| Formula | Space group | Theory | Unit cell volume [Å³] | Number of formula units Z |
|---|---|---|---|---|
| stishovite (SiO₂) | No. 136 | DFT (r2SCAN) | 46.78 | 2 |